DFT results

CrB2 [R-3m]
functional: PBEsol+DMFT
γ: 3.528 mJ/(mol K²)
experiment: CrB2 (P6/mmm): Sommerfeld coefficient = 13.59 mJ/(mol K²)